Formula & Symmetry & System & Method & Result \\
\hline
CdZn3S4 & P-43m & at 300 K & r²SCAN & median free path (heat carriers) 230 nm; median speed (heat carriers) 2.6 km/s; median lifetime (heat carriers) 85 ps \\
Ba$_{3}$BN$_{3}$ & P4/mmm, #123 & - & r²SCAN & calculated band gap 0.81 eV \\